CLi3O7PZn [P2_1]; r2SCAN; average Bader volume of Li: 3.3 Å3; average Bader volume of Zn: 9.3 Å3; average Bader volume of C: 3.3 Å3; average Bader volume of P: 2.8 Å3; average Bader volume of O: 15.3 Å3
calcium tantalum nitride (Ca3TaN3) [Cmcm]; r2SCAN; nearest-neighbour bond length d(Ta–N): 1.94 Å; nearest-neighbour bond length d(Ca–N): 2.43 Å
AgZnAl [P-3m1], (10-10) surface; r2SCAN; work function φ: 4.26 eV
I4/mmm In(001) grown on I4_1/amd Zr9S2(001); r²SCAN+rVV10; ideal work of separation: 2.93 J/m2; shortest distance across the interface: 2.88 Å; work function difference (In minus Zr9S2): 0.267 eV
potassium manganese vanadium oxide (KMnVO4) [R-3]; r²SCAN+U; net spin moment: 0.00 μB per atom
Cu2ZnTiS2Se2 [Ama2]; PBEsol; net spin moment: 0.03 μB per atom
Au3SiBi [Imma]; r2SCAN; nearest-neighbour bond length d(Au–Si): 2.40 Å; nearest-neighbour bond length d(Au–Bi): 3.08 Å
a-Sb0.54Se0.46; r²SCAN+rVV10 (remark: a learned potential made the glass; its conductivities tend to be high); Cahill-Pohl minimum thermal conductivity at 300 K: 0.29 W/m-K; glass-limit thermal conductivity from Cahill's formula for T ≫ Θ_D: 0.29 W/m-K; longitudinal sound velocity: 2.45 km/s; shear sound velocity: 1.32 km/s
Ni-Cu-Zn compound Ni2CuZn5 [I4/mmm]; HSE06; E_f: -0.16 eV per atom
rubidium sodium gallium antimonide (Rb2NaGaSb2) [Ibam]; r²SCAN+rVV10; E above hull: 0.0 meV/atom; cohesion energy: 2.47 eV per atom; density ρ: 4.12 g/cm^3; heat of formation with spin-orbit effects included: -0.570 eV per atom
Cl6Cs2GePb [Fm-3m]; r²SCAN+rVV10; normalized first moment of the occupied Ge 4s projected density of states about the VBM: -6.78 eV; occupation n_4p per Ge atom: 1.5; occupation n_3p per Cl atom: 5.5; normalized first moment of the occupied Cl 3p projected density of states about the VBM: -3.61 eV
monoclinic O2Zr [P2_1/c], Pt-for-Zr substitution (PtZr), at the allowed chemical potentials that minimize its formation energy; r²SCAN with HSE06 band edges; defect formation energy of the 0 charge state for E_F at the valence band edge: 1.59 eV; defect formation energy of the -1 charge state for E_F at the valence band edge: 4.97 eV; defect formation energy of the -2 charge state for E_F at the valence band edge: 7.46 eV; defect formation energy of the -3 charge state for E_F at the valence band edge: 12.38 eV; defect formation energy of the -4 charge state for E_F at the valence band edge: 16.36 eV
interface of Al0.125Ga0.875P with Al0.4375Ga0.5625P, (001) orientation, at the in-plane lattice constant of Al0.4375Ga0.5625P; HSE06 with spin–orbit coupling; conduction band discontinuity ΔE_c (positive if higher in Al0.4375Ga0.5625P): -0.177 eV; valence band discontinuity ΔE_v (positive if higher in Al0.125Ga0.875P): 0.189 eV; computed E_g(Al0.125Ga0.875P): 2.22 eV; computed E_g(Al0.4375Ga0.5625P): 2.23 eV
La3N2Se [P-3m1]; r2SCAN; E_f: -1.78 eV per atom
sodium strontium chloride (Na2Sr3Cl8) [C2/m]; HSE06; computed VBM–CBM gap: 6.53 eV
magnesium manganese hydride (Mg3MnH7) [P6_3/mmc]; r2SCAN (remark: has imaginary modes); electronic dielectric constant: 4.63; real part of the refractive index: 2.15; birefringence δ: 0.065; reflectance in the transparent region below the gap: 0.133; electronic polarisability: 12.4 Å³ per formula unit; highest infrared-active longitudinal optical mode frequency: 1763 cm-1
NaCoCl4 [P-1]; r²SCAN+U; effective mass of electrons: 14.00 mₑ
Y-Mg-Pt compound YMg5Pt [Cmcm]; r2SCAN; L*: 88; CIELAB a* (+ red, − green): 0.00; CIE b*: 2; chroma (C*_ab): 2
KOsH2Br8 [P-1]; r²SCAN+rVV10; occupation n_3p per K atom: 6.0; normalized first moment of the occupied K 3p projected density of states about the VBM: -12.53 eV; occupation n_5d per Os atom: 6.0; normalized first moment of the occupied Os 5d projected density of states about the VBM: -3.53 eV; occupation n_1s per H atom: 0.6; normalized first moment of the occupied H 1s projected density of states about the VBM: -5.27 eV
Mo2Mn4Zn3Ga2Al2B2 [Cmmm]; r2SCAN; average volume per atom: 13.2 Å3/atom
GaAl5P3Bi3 [Pmm2]; LDA (remark: doubtful: it includes the strain energy of another functional's geometry); E_f: -0.19 eV per atom
Rh3CuB2 [C2/m]; r2SCAN; resistivity × MFP, worst axis: 23.2 ×10⁻¹⁶ Ω m²
Bi2ClInS4 [C2/m]; r²SCAN+rVV10; interlayer binding energy without relaxation of the isolated layer: 47.9 meV/Å^2; centre-to-centre layer separation in the crystal: 4.07 Å; closest atomic contact between neighboring layers: 3.13 Å
CuAu-I-type MnPt, neutral Mn vacancy defect (VMn), manganese chemical potential at its upper limit; r2SCAN; defect formation energy: 2.06 eV